{"formula": "As4 Cd2 Ge1 Sn1", "sg": "No. 5", "xc": "MS-PBEl", "volume of the conventional unit cell [Å³]": 436.2, "number of atoms in the cell": 16, "volume per atom [Å³]": 27.26}